FeCo2Ga (Fm-3m); r2SCAN; total spin moment 5.16 μB/formula unit